Computed values

At the PET-OMAD-S (machine-learned potential) level, Hf3Zr2WN6 [P3m1, No. 156] shows a unit cell volume of 134.5 Å³ and a number of formula units Z of 1.

According to PBE+U, Sr2Mn3O5 [C2/m, No. 12] has a unit cell volume (20 atoms) of 283.6 Å³.

According to DFT-PBEsol, Fe2CoNi3 [Cmmm, No. 65] has a unit cell volume of 128.1 Å³, a number of formula units Z of 2 and a volume per atom of 10.68 Å³.

At the DFT-PBE level, orthorhombic MnNiSi shows a unit cell volume of 143.6 Å³ and a number of formula units Z of 4.

At the DFT-HSE06 level, Pd7Ir [Fm-3m, No. 225] shows a unit cell volume (32 atoms) of 471.0 Å³.

At the r2SCAN+U level, Fe3Cr7O16 [Pm, No. 6] shows a unit cell volume of 267.5 Å³ and a number of atoms in the cell of 26.

At the DFT-PBE level, Zr3V5N4 [Pmm2, No. 25] shows a unit cell volume of 148.1 Å³, a number of atoms in the cell of 12 and a volume per atom of 12.34 Å³.

At the DFT-r2SCAN level, In2B2P3Sb [R3m] shows a unit cell volume (hexagonal axes, 24 atoms) of 483.8 Å³.